DFT results

HSE06 hybrid DFT run on Mg₅Ga₂O₈ (Immm, #71) finished: mean atomic volume = 9.7 Å³ per atom
r2SCAN meta-GGA run on TiMoNi₆ (Pmm2, #25) finished: electric field gradient (EFG) Vzz at titanium nuclei = 1.41 ×10²¹ V/m², titanium electric field gradient (EFG) asymmetry parameter = 0.00, abs(CQ) for Ti = 8.42 MHz, highest Ti NQR frequency = 1.81 MHz, electric field gradient (EFG) Vzz at molybdenum nuclei = 2.95 ×10²¹ V/m², molybdenum electric field gradient (EFG) asymmetry parameter = 0.29
r²SCAN+rVV10 run on Na2ZrSn3Se6 (C2/m) finished: electric field gradient (EFG) Vzz at sodium nuclei = -0.22 ×10²¹ V/m², sodium electric field gradient (EFG) asymmetry parameter = 0.52, abs(CQ) for Na = 0.555 MHz, highest Na NQR frequency = 0.290 MHz, electric field gradient (EFG) Vzz at zirconium nuclei = 5.13 ×10²¹ V/m², zirconium electric field gradient (EFG) asymmetry parameter = 0.15
r2SCAN meta-GGA run on Rb4NaPu3O12 (Im-3m) finished: crystallographic density Dx = 6.65 g/cm^3
r2SCAN meta-GGA run on ScMgCu4Al2 (P4/mmm) finished: ⟨V_Bader⟩(Sc) = 10.2 Å3, ⟨V_Bader⟩(Mg) = 5.4 Å3, ⟨V_Bader⟩(Cu) = 18.7 Å3, ⟨V_Bader⟩(Al) = 11.9 Å3
r²SCAN+rVV10 run on C8H4Cl2N2S2 (P-1) finished: ⟨V_Bader⟩(C) = 9.1 Å3, ⟨V_Bader⟩(H) = 6.3 Å3, ⟨V_Bader⟩(N) = 18.3 Å3, ⟨V_Bader⟩(S) = 25.2 Å3, ⟨V_Bader⟩(Cl) = 28.9 Å3
SG4 run on BiSbSe₃ (Pmn2₁, #31), sheet, N = 2 layers finished: CBM depth below vacuum = 4.37 eV
r2SCAN meta-GGA run on Ti₂PtGa (P4/mmm, #123) finished: bulk modulus B = 161 GPa
r²SCAN+rVV10 run on La₆Ge₂BiSe₃ (C2/m, #12) finished: unscreened Drude plasma energy = 2.64 eV, lowest unscreened intraband plasma energy over electric-field directions = 2.54 eV, lowest volume plasmon energy Ep = 11.72 eV, fraction of incident sunlight absorbed by an opaque specimen = 66 %, daylight transmittance of a 10 nm film = 47 %, width of the photon-energy range with hyperbolic dispersion = 0.00 eV
r2SCAN meta-GGA run on Mg₆NiIn₃ (Pnnm, #58) finished: mean atomic volume = 21.6 Å³ per atom
DFT-LDA run on Ru2GaAl (Fm-3m) (remark: without LO-TO splitting) finished: highest Γ-point phonon frequency = 328 cm⁻¹
r2SCAN meta-GGA run on Sc₆IrP₂ (P6̄2m, #189) finished: magnetization = 0.24 T, P(EF) = 42 %
r2SCAN meta-GGA run on CaTi₄S₈ (R3̄m, #166) finished: DOS(EF) = 0.36 per eV per atom
r2SCAN meta-GGA run on Sc4SiC2S (P-6m2) finished: formation enthalpy = -1.07 eV/atom
r2SCAN meta-GGA run on LaMg₂Au₂Ge₂ (R3̄m, #166) finished: C11 = 183 GPa, C12 = 67.8 GPa, C13 = 38.4 GPa, C33 = 124 GPa, C44 = 37.9 GPa, C14 = 30.5 GPa
HSE06+D3 run on KInSe₂ (C2/c, #15) finished: formation enthalpy = -1.06 eV/atom
DFT (PBEsol) run on ordered Sn₀.₅Si₀.₁₂₅Ge₀.₃₇₅ (P3m1, #156) finished: formation enthalpy = 0.05 eV/atom
HSE06 hybrid DFT run on BaB2O4 (Pbcn) finished: optical dielectric constant = 2.59, refr. index = 1.61, birefringence = 0.140, reflectance in the transparent region below the gap = 0.054, electronic polarizability = 8.16 Å³ per formula unit; vs lab value: BaB2O4 (R3c): refractive index = 1.67 (single crystal); BaB2O4 (beta, R3c): size of the birefringence = 0.118
HSE06 hybrid DFT run on ScSbS₃ (P2₁/m, #11) finished: calculated band gap = 1.33 eV
r²SCAN+rVV10 run on AgCdSb (F4̄3m, #216) finished: plasma frequency = 5.07 eV, rms Fermi velocity ⟨v_F²⟩^(1/2) = 9.08 ×10⁵ m/s, figure of merit ρ0λ = 17.9 ×10⁻¹⁶ Ω m²
r2SCAN meta-GGA run on K8CmO6 (R-3) finished: calculated Eg (with SOC) = 0.07 eV
r2SCAN meta-GGA run on Fe₃Al₅ (P4/mmm, #123) finished: mean atomic volume = 12.5 Å³ per atom
PBEsol+DMFT at 600 K run on cubic LaTiO₃ (Pm3̄m, #221), double counting: following, bands: pbesol, kelvin: 600 finished: magnetic-ion character at the poorer band edge in DMFT, set to 0 if gapless or if a wide band determines the gap = 0.00 %
r2SCAN meta-GGA run on BaZnGa (Imm2, #44) finished: shear modulus = 15.4 GPa, Young's modulus of elasticity = 39.6 GPa, Poisson ratio = 0.29, crystallographic density Dx = 5.73 g/cm^3, bulk modulus = 29.0 GPa, universal anisotropy index A^U = 1.2